Calculations on Cd3AsClI2 (space group Pm) with HSE yield a mean distance from the As site to its 4 nearest neighbours of 2.571 Å.